formula, symmetry, theory, Slack-model lattice thermal conductivity κL at room temperature [W/mK]
BaMgTe₂ (barium magnesium telluride), "Pnma, #62", Slack's formula on r2SCAN+rVV10's elastic constants, 1.7